Simulation summary

SrHf2F11 (space group Ibam)
functional: r2SCAN
principal EFG component Vzz at the Sr site: 2.31 ×10²¹ V/m²
quadrupole asymmetry parameter for strontium: 0.20
abs(CQ) for Sr: 17.0 MHz
highest zero-field quadrupole resonance frequency of the Sr nuclei: 2.83 MHz
principal EFG component Vzz at the Hf site: 21.0 ×10²¹ V/m²
quadrupole asymmetry parameter for hafnium: 0.78

CsGa3 (space group I-4m2), 600 K
functional: r2SCAN
intragranular κ_lat along the a axis (grain size 100 nm): 0.68 W/(m K)
b-axis lattice thermal conductivity of a single 100 nm grain: 0.68 W/(m K)
lattice contribution to the thermal conductivity along c within one grain of size 100 nm: 0.70 W/(m K)

AlB2P3 (space group P3m1), [0001] axis strained uniaxially by +0.75%
functional: HSE06
volume: 14.4 Å³ per atom

Al3BN4 (space group Pmn21)
functional: r2SCAN
net magnetization: 0.00 Bohr magnetons per atom

RbGe3NbO9 (space group P-6c2)
functional: r2SCAN
compression modulus: 70 GPa

Ti6IrBi (space group Pm-3), +0.5% biaxial strain in the (001) plane
functional: HSE06
frequency of the lowest Γ-point optical mode (negative values denote imaginary frequencies): 95.88 cm⁻¹

ordered Ba0.5Sr0.5RuO3 (space group P63/mmc), at p = 2 GPa
functional: r2SCAN
mean density of states in a window of roughly ±0.4 eV centred on EF: 0.572 states/eV per atom

RbYS2 (space group R-3m)
functional: r²SCAN+rVV10
net magnetization: 0.00 Bohr magnetons per atom

NaCuHfS3 (space group Cmcm)
functional: r2SCAN
distance to the convex hull: 7 meV per atom
crystal binding energy relative to isolated atoms: 4.76 eV atom⁻¹
ρ: 5.18 g/cm³
E_form (SOC): -1.396 eV atom⁻¹

Ta2FeRuAs2 (space group Pm)
functional: r2SCAN
volume: 16.3 Å³ per atom

amorphous Si0.92Sc0.08O1.06N0.6
functional: r2SCAN
remark: a learned potential made the glass
form. energy: -2.184 eV atom⁻¹

FrRa2Zn2F9 (space group R3m)
functional: r2SCAN
ΔE(VB1–VB2): 0.00 eV

Mg3ZnSe4 (space group P-43m)
functional: G0W0@r²SCAN, before the exciton
calculated Eg (G0W0, no excitonic correction): 4.01 eV

amorphous O71.43Ta28.57, silicon-on-tantalum substitution, ⟨…⟩ over sites
functional: HSE06
remark: this method failed its lab check; a learned potential made the glass; the carrier often lies away from the defect
acceptor ionization energy (0/−1): 1.20 eV
E_CBM - E(0/−1): 3.68 eV
E(−1/−2) - E_VBM: 4.67 eV
E_CBM - E(−1/−2): 0.22 eV
E(−2/−3) - E_VBM: 4.75 eV
E_CBM - E(−2/−3): 0.13 eV

Yb2FeSbO7 (space group Imma), 121Sb Mössbauer spectrum
functional: r2SCAN
antimony isomer shift referenced to InSb: 7.87 mm/s
Sb Mössbauer quadrupole coupling constant e²qQ: -5.61 mm/s
principal EFG component Vzz at the Sb site: 12.8 ×10²¹ V/m²
quadrupole asymmetry parameter for antimony: 0.36

RbGe3TaO9 (space group P-6c2)
functional: r2SCAN
dimensionless Fröhlich coupling strength for electrons: 2.64
polaron binding energy for electrons: 168 meV
polaronic electron mass: 1.0 m_0
Fröhlich α (holes): 7.55
mean polar LO phonon energy: 61 meV